First-principles data

Calculations on colquiriite-type LiCaCrF6 with r2SCAN+U yield a vibrational contribution to the entropy at 50 K of 10.8 J/(mol K), a vibrational contribution to the entropy at 100 K of 45.9 J/(mol K), a vibrational contribution to the entropy at 200 K of 126.0 J/(mol K), a vibrational contribution to the entropy at 298 K of 193.5 J/(mol K), a vibrational contribution to the entropy at 600 K of 333.9 J/(mol K) and a vibrational contribution to the entropy at 1000 K of 445.5 J/(mol K).

With r2SCAN+rVV10, we obtain for RhOF (No. 59) a vibrational contribution to the entropy at 50 K of 3.0 J/(mol K), a vibrational contribution to the entropy at 100 K of 11.4 J/(mol K), a vibrational contribution to the entropy at 200 K of 32.7 J/(mol K), a vibrational contribution to the entropy at 298 K of 52.5 J/(mol K), a vibrational contribution to the entropy at 600 K of 96.9 J/(mol K) and a vibrational contribution to the entropy at 1000 K of 133.2 J/(mol K).

With r2SCAN+U, we obtain for Ca5VO6 (No. 12) a vibrational contribution to the entropy at 50 K of 5 J/(mol K), a vibrational contribution to the entropy at 100 K of 38 J/(mol K), a vibrational contribution to the entropy at 200 K of 140 J/(mol K), a vibrational contribution to the entropy at 298 K of 232 J/(mol K), a vibrational contribution to the entropy at 600 K of 420 J/(mol K) and a vibrational contribution to the entropy at 1000 K of 569 J/(mol K).

Calculations on 2H delafossite copper indium oxide (CuInO2) with r2SCAN yield a vibrational contribution to the entropy at 50 K of 10.4 J/(mol K), a vibrational contribution to the entropy at 100 K of 30.4 J/(mol K), a vibrational contribution to the entropy at 200 K of 66.8 J/(mol K), a vibrational contribution to the entropy at 298 K of 96.0 J/(mol K), a vibrational contribution to the entropy at 600 K of 157.6 J/(mol K) and a vibrational contribution to the entropy at 1000 K of 206.8 J/(mol K).